Within r²SCAN, Ni8Si (I4/mmm, #139) is found to have a unscreened plasma energy of free electrons of 5.49 eV, a least unscreened plasma energy over polarisations of 5.38 eV, a plasmonic quality −ε1/ε2 at 633 nm of 0.53, a sunlight absorbed by an opaque piece of 30 %, a daylight through a 10 nm film of 21 % and a mean interband ε2 from 800 to 2500 nm of 45. AuBiPd4 (C2/m, #12) was studied in r²SCAN, where its unscreened plasma energy of free electrons equals 4.91 eV, its least unscreened plasma energy over polarisations equals 4.15 eV, its plasmonic quality −ε1/ε2 at 633 nm equals 0.35, its sunlight absorbed by an opaque piece equals 36 %, its daylight through a 10 nm film equals 24 % and its width of hyperbolic range equals 0.00 eV. AlZn5 (Amm2, #38) was studied in r²SCAN, where its unscreened plasma energy of free electrons equals 8.29 eV, its least unscreened plasma energy over polarisations equals 6.89 eV, its lowest plasmon equals 12.87 eV, its plasmonic quality −ε1/ε2 at 633 nm equals 0.73, its sunlight absorbed by an opaque piece equals 20 % and its daylight through a 10 nm film equals 6 %. Within r²SCAN, Ca2CoRu3Si4 (P-4m2) is found to have a unscreened plasma energy of free electrons of 3.16 eV, a least unscreened plasma energy over polarisations of 2.92 eV, a lowest plasmon of 18.90 eV, a sunlight absorbed by an opaque piece of 49 %, a daylight through a 10 nm film of 30 % and a width of hyperbolic range of 0.00 eV. Within r²SCAN, HfZrNi6 (P63/mmc) is found to have a unscreened plasma energy of free electrons of 2.46 eV, a least unscreened plasma energy over polarisations of 2.37 eV, a lowest plasmon of 10.17 eV, a sunlight absorbed by an opaque piece of 41 %, a daylight through a 10 nm film of 10 % and a width of hyperbolic range of 0.00 eV. Ca2GeSi2 (C2/m) was studied in r²SCAN, where its unscreened plasma energy of free electrons equals 2.29 eV, its least unscreened plasma energy over polarisations equals 1.62 eV, its lowest plasmon equals 14.01 eV, its sunlight absorbed by an opaque piece equals 53 %, its daylight through a 10 nm film equals 36 % and its width of hyperbolic range equals 0.00 eV. LaAgAl5 (P4/mmm) was studied in r²SCAN, where its unscreened plasma energy of free electrons equals 5.26 eV, its least unscreened plasma energy over polarisations equals 4.02 eV, its lowest plasmon equals 13.84 eV, its sunlight absorbed by an opaque piece equals 35 %, its daylight through a 10 nm film equals 14 % and its width of hyperbolic range equals 0.00 eV. GaS4Y5 (I4/m, #87) was studied in r²SCAN, where its unscreened plasma energy of free electrons equals 3.85 eV, its least unscreened plasma energy over polarisations equals 3.60 eV, its lowest plasmon equals 17.11 eV, its plasmonic quality −ε1/ε2 at 633 nm equals 0.06, its sunlight absorbed by an opaque piece equals 54 % and its daylight through a 10 nm film equals 48 %. In3Ir2SnSr2 (Cm, #8) was studied in r²SCAN, where its unscreened plasma energy of free electrons equals 3.75 eV, its least unscreened plasma energy over polarisations equals 2.63 eV, its lowest plasmon equals 12.28 eV, its plasmonic quality −ε1/ε2 at 633 nm equals 0.27, its sunlight absorbed by an opaque piece equals 44 % and its daylight through a 10 nm film equals 36 %. Within r²SCAN, FeRh4Zn2Zr (P4/mmm, #123) is found to have a unscreened plasma energy of free electrons of 3.36 eV, a least unscreened plasma energy over polarisations of 2.95 eV, a lowest plasmon of 13.84 eV, a sunlight absorbed by an opaque piece of 44 %, a daylight through a 10 nm film of 18 % and a width of hyperbolic range of 0.00 eV. Within r²SCAN, Ni2P3V (Pmc21, #26) is found to have a unscreened plasma energy of free electrons of 3.04 eV, a least unscreened plasma energy over polarisations of 2.58 eV, a lowest plasmon of 21.65 eV, a sunlight absorbed by an opaque piece of 47 %, a daylight through a 10 nm film of 25 % and a width of hyperbolic range of 0.00 eV. La2AlSe (Cmcm) was studied in r2SCAN+rVV10, where its unscreened plasma energy of free electrons equals 2.52 eV, its least unscreened plasma energy over polarisations equals 1.82 eV, its lowest plasmon equals 11.51 eV, its sunlight absorbed by an opaque piece equals 52 %, its daylight through a 10 nm film equals 42 % and its width of hyperbolic range equals 0.00 eV.